First-principles data

## ScAlN₂ (space group Cmmm, #65)
hybrid DFT (HSE06) results
average distance from Sc to its 4 nearest neighbors: 2.083 Å